Formula & Symmetry & Method & Volume of the unit cell (hexagonal axes) [Å³] & Number of formula units Z \\
\hline
SnGeSSe & R3m & GGA-PBE & 295.2 & 3 \\